Li₂Mn₃F₁₂ (R3̄)
functional: r²SCAN+U
remark: the magnetic order is undecided
total spin moment: 11.00 μB per formula unit

Bi2(SeO3)2(SeO4) (C2/c)
functional: r²SCAN+rVV10
total magnetic moment per formula unit: 0.00 μB

Heusler Mn2VAl (Fm-3m)
functional: PBE
net moment per formula unit: 2.0 μB

Be₂Sn₂As₃P (C2)
functional: r²SCANh
total spin moment per formula unit: 0.00 μB

Ag2ZnMnO4 (P2/m)
functional: r²SCAN+U
magnetic moment: 0.00 μB/formula unit

MnNi₂Ga₃ (P3̄m1)
functional: r2SCAN
total magnetic moment per formula unit: 0.00 μB

FeB-type MnB (Pnma)
functional: PBEsol
net moment: 1.79 μB/formula unit

tantalum monoboride (TaB) (Cmcm)
functional: r2SCAN
net moment: 0.00 μB/formula unit

Zr₃Rh₂IrIn₃ (P6̄)
functional: LDA
magnetic moment: 0.00 μB per formula unit

Cr3Fe3Ga2C2 (P-4m2)
functional: WC
remark: another spin order may be lower
magnetic moment per formula unit: 6.91 μB

SrInMoF6 (P-31c)
functional: r²SCAN+U
net moment per formula unit: 3.00 μB

Ti₄O₃N (Pm3̄m)
functional: r2SCAN
magnetic moment: 0.25 μB/formula unit

YFeGa (Pnma)
functional: PBE
magnetic moment: 0.00 μB per formula unit

LiAlSiO₄ (I2₁2₁2₁)
functional: r2SCAN
total spin moment per formula unit: 0.00 μB

ScSbS3 (Pnma)
functional: r²SCAN+rVV10
net moment: 0.00 μB per formula unit

Mg2AuInS4 (Pmn21)
functional: r2SCAN
total magnetic moment per formula unit: 0.00 μB

La₆OsI₁₀ (P1̄)
functional: r²SCAN+rVV10
total magnetic moment: 0.00 μB per formula unit

KVSn3O8 (Cm)
functional: PBE+U
remark: another spin order may be lower
magnetic moment: 2.00 μB per formula unit

Co₅AlSi₄ (P4/mmm)
functional: OFR2
remark: another spin order may be lower
magnetic moment per formula unit: 3.85 μB

Ga₈As₇N (F4̄3m)
functional: r2SCAN
net moment: 0.00 μB per formula unit

NaGdGe28Te6Se24 (P1)
functional: r2SCAN
remark: the magnetic order is undecided
magnetic moment: 7.00 μB/formula unit

Rb₃MnF₅ (I4/mcm)
functional: r²SCAN+U
magnetic moment: 0.00 μB per formula unit

Na2CrOCl5 (Cm)
functional: SCAN
remark: another spin order may be lower
magnetic moment per formula unit: 1.00 μB

VMo₂S₄ (C2/m)
functional: PBE
net moment: 0.00 μB/formula unit

zinc aluminum telluride (ZnAl₂Te₄) (I4̄)
functional: HSE06+D3
net magnetic moment: 0.00 μB/formula unit

Ta4VFe5B5 (Pmmn)
functional: PBE
remark: another spin order may be lower
total magnetic moment: 2.96 μB/formula unit

NiFe (R3̄m)
functional: PBE
magnetic moment: 3.23 μB per formula unit

spinel magnesium indium oxide
functional: r2SCAN
total magnetic moment: 0.00 μB/formula unit

Ag₃UO₄ (I4/mmm)
functional: r²SCAN+SOC
remark: another spin order may be lower
total spin moment: 0.93 μB/formula unit

scandium monogermanide (ScGe) (P6₃/mmc)
functional: r2SCAN
total spin moment per formula unit: 0.00 μB

As4S3 (R-3m)
functional: r²SCAN+rVV10
total magnetic moment: 0.00 μB/formula unit

BaCrMoO₆ (Cm)
functional: HSE06
remark: another spin order may be lower
net magnetic moment: 2.00 μB/formula unit